Simulation summary

Within DFT-r2SCAN, Pt2Pd3Si4 in P3m1 is found to have a unit cell volume (9 atoms) of 145.3 Å³.
orthorhombic Hf3UC4 in Cmmm was studied in DFT-PBEsol, where its conventional cell volume equals 206.6 Å³ and its number of atoms in the cell equals 16.
tetragonal Zr2PbSrO6 in P4/mmm was studied in DFT-PBE, where its volume of the conventional unit cell equals 145.9 Å³, its number of atoms in the cell equals 10 and its volume per atom equals 14.59 Å³.
Within DFT-HSE06, tetragonal HgMgBa6 in I4/mmm is found to have a volume of the conventional unit cell of 859.7 Å³, a number of formula units Z of 2 and a volume per atom of 53.73 Å³.
Cu3Sn in I4/mmm was studied in DFT (LDA), where its volume of the unit cell equals 107.8 Å³ and its number of atoms in the cell equals 8.
Within PET-OMat-S (machine-learned potential), tetragonal CrLi2NaO4 in I-42m is found to have a unit cell volume of 188.9 Å³ and a number of atoms in the cell of 16.
L12 Ir3Hf was studied in MACE-MPA-0 (machine-learned potential), where its unit-cell volume (4 atoms) equals 62.68 Å³ and its volume per atom equals 15.67 Å³.
Within DFT-PBEsol, In4AlP2Sb3 in Imm2 is found to have a cell volume (20 atoms) of 590.5 Å³.